Simulation summary

La4Ni3Zn [Pmm2, No. 25]; r²SCAN; elastic constant (C11): 69.0 GPa; elastic constant (C12): 36.9 GPa; elastic constant (C13): 47.5 GPa; elastic constant (C22): 78.1 GPa; elastic constant (C23): 47.3 GPa; elastic constant (C33): 50.7 GPa
TiCrSi4 [P2, No. 3]; r²SCAN; elastic constant (C11): 359 GPa; elastic constant (C12): 57.4 GPa; elastic constant (C13): 56.4 GPa; elastic constant (C22): 418 GPa; elastic constant (C23): 55.4 GPa; elastic constant (C33): 331 GPa
CaMg30CoO32 [P4/mmm, No. 123]; r2SCAN+U; elastic constant (C11): 303 GPa; elastic constant (C12): 95.0 GPa; elastic constant (C13): 95.7 GPa; elastic constant (C33): 306 GPa; elastic constant (C44): 148 GPa; elastic constant (C66): 147 GPa
KPr(SeO4)2 [P21/c, No. 14]; r²SCAN; elastic constant (C46): -2.7 GPa